Calculations on Nb5Ru in Cmmm with r2SCAN+SOC yield a V/N of 17.1 Å³ per atom.